Task: estimate the r2SCAN result for SmCl2F (C2/c).
Answer: unit cell volume 350.2 Å³ and number of formula units Z 4

Task: estimate the r²SCAN+rVV10 result for FeCrTe5 (P21/c).
Answer: cell volume 1474 Å³ and number of formula units Z 8

Q: What does r2SCAN give for Na2AgIn3S6 (C2/m)?
A: The cell volume is 493.6 Å³ and the number of atoms in the cell is 24.

Task: estimate the OFR2 result for V5C2 (P-1).
Answer: unit cell volume 156.8 Å³, number of formula units Z 2 and volume per atom 11.20 Å³

Q: What does SCAN give for RbMnSe2 (I-4m2)?
A: The cell volume V (8 atoms) is 224.2 Å³.

Task: estimate the r2SCAN result for KInTe2 (I4/mcm).
Answer: cell volume V 563.2 Å³, number of atoms in the cell 16 and volume per atom 35.20 Å³

Task: estimate the PBEsol result for Sc2GaYN4 (Imm2).
Answer: unit cell volume (Z = 4) 376.0 Å³

Q: What does PET-OMat-S (machine-learned potential) give for Co2Ag2SiGe3 (Pm)?
A: The conventional cell volume is 124.7 Å³ and the number of atoms in the cell is 8.

Q: What does r²SCAN+U give for CdInNpCl6 (P-31c)?
A: The volume of the conventional unit cell (18 atoms) is 583.4 Å³.

Task: estimate the r2SCAN result for RhIrP (F-43m).
Answer: unit cell volume 168.7 Å³, number of formula units Z 4 and volume per atom 14.06 Å³

Task: estimate the r2SCAN result for rock-salt RbBr (Fm-3m).
Answer: unit-cell volume (Z = 4) 332.6 Å³ and volume per atom 41.57 Å³

Task: estimate the PET-OMat-S (machine-learned potential) result for D023 HfAl3 (I4/mmm).
Answer: cell volume (16 atoms) 274.5 Å³

Task: estimate the PET-MAD-S 1.6 (machine-learned potential) result for LiTaF6 (C2/m).
Answer: conventional cell volume 221.8 Å³ and number of formula units Z 2

Task: estimate the r²SCAN+rVV10 result for Ta2NbSe2S4 (Cm).
Answer: unit cell volume 372.8 Å³ and number of atoms in the cell 18

Q: What does PET-MAD-S 1.6 (machine-learned potential) give for TaRu2In (P4/mmm)?
A: The volume of the unit cell (Z = 1) is 65.16 Å³.

Q: What does r2SCAN give for PtCoO2 (R-3m)?
A: The cell volume V (hexagonal axes, Z = 3) is 122.7 Å³.